thallium indium gallium telluride (TlIn2GaTe4) (I222) by HSE06 with spin-orbit coupling where it matters, at 300 K => density of states effective mass of holes calculated with the HSE06 hybrid functional 0.59 m₀